r2SCAN with spin–orbit coupling gives CrIn5Y [P4/mmm, No. 123] a magnetocrystalline anisotropy energy per unit volume of 0.87 MJ/m³, a magnetocrystalline anisotropy energy of 0.91 meV per magnetic atom, a μ₀H_K of 9.1 T, a magnetic hardness parameter κ of 4.34, an upper limit of the energy product of 12 kJ/m³ and a magnetization due to electron spin of 0.24 T.

r2SCAN with spin–orbit coupling predicts that CaFe4Si6 [I-42m] has a magnetocrystalline anisotropy energy per unit volume of 0.27 MJ/m³ and a magnetocrystalline anisotropy energy of 0.064 meV per magnetic atom.

r2SCAN with spin–orbit coupling predicts that CaO6RhSr2 [P2_1/c, No. 14] has a magnetocrystalline anisotropy energy per unit volume of 0.24 MJ/m³ and a magnetocrystalline anisotropy energy of 0.21 meV per magnetic atom.

r2SCAN with spin–orbit coupling gives NiPt [P4/nmm, No. 129] a magnetocrystalline anisotropy energy per unit volume of 2.48 MJ/m³, a magnetocrystalline anisotropy energy of 0.40 meV per magnetic atom, a μ₀H_K of 13 T, a magnetic hardness parameter κ of 3.82, an upper limit of the energy product of 42 kJ/m³ and a magnetization due to electron spin of 0.46 T. Measurements on NiPt (disordered, Fm-3m) find a saturation moment per atom of 0.25 μB (disordered, vibrating sample magnetometer).

r2SCAN with spin–orbit coupling predicts that grattarolaite (Fe3O7P) [R3m, No. 160] has a magnetocrystalline anisotropy energy per unit volume of -0.16 MJ/m³ and a magnetocrystalline anisotropy energy of -0.042 meV per magnetic atom.

r2SCAN with spin–orbit coupling predicts that Fe10NbY [Pmmm, No. 47] has a magnetocrystalline anisotropy energy per unit volume of 0.036 MJ/m³, a magnetocrystalline anisotropy energy of 0.0038 meV per magnetic atom, a μ₀H_K of 0.057 T, a magnetic hardness parameter κ of 0.13, an upper limit of the energy product of 70 kJ/m³ and a magnetization due to electron spin of 1.59 T.